Calculated properties

We ran PBEsol on SrMgTaPt2 (I-4m2) and found that its resistivity times mean free path, ρλ (in the basal plane) is 14.79 10⁻¹⁶ Ω m², its resistivity times mean free path, ρλ (along c) is 15.55 10⁻¹⁶ Ω m², its Poisson's ratio (Hill average) is 0.392, its longitudinal speed of sound in a polycrystal is 3.645 km/s, its transverse speed of sound in a polycrystal is 1.535 km/s and its elastic Debye temperature is 186.9 K. When LaPt2Al3 (P6/mmm) is calculated with PBEsol, the resistivity times mean free path, ρλ (in the basal plane) is 10.72 10⁻¹⁶ Ω m², the resistivity times mean free path, ρλ (along c) is 11.66 10⁻¹⁶ Ω m², the Poisson's ratio (Hill average) is 0.304, the longitudinal speed of sound in a polycrystal is 4.752 km/s, the transverse speed of sound in a polycrystal is 2.522 km/s and the elastic Debye temperature is 318.6 K. We ran PBEsol on Zr2TaC2N (I4/mmm) and found that its resistivity times mean free path, ρλ (in the basal plane) is 10.29 10⁻¹⁶ Ω m², its resistivity times mean free path, ρλ (along c) is 10.84 10⁻¹⁶ Ω m², its Poisson's ratio (Hill average) is 0.218, its longitudinal speed of sound in a polycrystal is 7.496 km/s, its transverse speed of sound in a polycrystal is 4.502 km/s and its elastic Debye temperature is 650.1 K. When Mg2LiNi (P4/mmm) (on the lattice of Mg2PdNi) is calculated with r2SCAN, the resistivity times mean free path, ρλ (in the basal plane) is 9.050 10⁻¹⁶ Ω m² and the resistivity times mean free path, ρλ (along c) is 10.14 10⁻¹⁶ Ω m².